DFT results

formula	symmetry	case	functional	remark	result
ordered Na1.5Li0.5SrO2	Cm, No. 8	-1% biaxial strain in the (100) plane	PBEsol	-	lowest ω_opt(Γ) (< 0 if imaginary) 95.42 cm⁻¹; average electronic part of the relative permittivity 3.426; directionally averaged long-wavelength refractive index 1.851
PdTbC2	Amm2, No. 38	-	SevenNet-0 (machine-learned potential)	-	lowest ω_opt(Γ) (< 0 if imaginary) 103.2 cm⁻¹
Li6NCl3	P-3m1, No. 164	-	MACE-MPA-0 (machine-learned potential)	-	lowest ω_opt(Γ) (< 0 if imaginary) 70.62 cm⁻¹
SnInCu	P4_2/mmc, No. 131	-	HSE06	-	lowest ω_opt(Γ) (< 0 if imaginary) 62.76 cm⁻¹
1T-TiS2	P-3m1, No. 164	+2.25% shear strain between [11-20] and [1-100]	r2SCAN+D3(BJ)	-	lowest ω_opt(Γ) (< 0 if imaginary) 136.9 cm⁻¹
Nb3W4	I4/mmm, No. 139	-	PET-OMat-S (machine-learned potential)	-	lowest ω_opt(Γ) (< 0 if imaginary) 63.58 cm⁻¹
GaO	Imm2, No. 44	-0.5% uniaxial strain along [010]	r2SCAN	-	lowest ω_opt(Γ) (< 0 if imaginary) 146.6 cm⁻¹; average electronic part of the relative permittivity 4.099; directionally averaged long-wavelength refractive index 2.025
MgB2SeS3	Cm, No. 8	+2.25% biaxial strain in the (100) plane	PBEsol	-	lowest ω_opt(Γ) (< 0 if imaginary) 72.06 cm⁻¹
L12 CrPd3	Pm-3m	+6.75% shear strain between [110] and [001]	HSEsol	not the ground state	lowest ω_opt(Γ) (< 0 if imaginary) 125.7 cm⁻¹
NbPtS3Se	P3m1	-	rVV10	-	lowest ω_opt(Γ) (< 0 if imaginary) 12.00 cm⁻¹
Hf2Se3Te	P3m1	-	r2SCAN+D3(BJ)	-	lowest ω_opt(Γ) (< 0 if imaginary) 19.99 cm⁻¹
BeIn2SnAs2P2	C2	at 3 GPa	PET-OMat-S (machine-learned potential)	-	lowest ω_opt(Γ) (< 0 if imaginary) 64.84 cm⁻¹